Simulation summary

LDA run on Li3TaSe4 (I-42m) finished: volume of the conventional unit cell = 377.4 Å³, number of formula units Z = 2
OFR2 run on SrAl (Cmcm, #63) finished: volume of the conventional unit cell = 264.0 Å³, number of atoms in the cell = 8
MS-PBEl run on TaAu (P4/nmm) finished: volume of the conventional unit cell (4 atoms) = 68.91 Å³, volume per atom = 17.23 Å³
OFR2 run on LuB2C2 (I4/mcm, #140) finished: volume of the conventional unit cell (Z = 4) = 194.1 Å³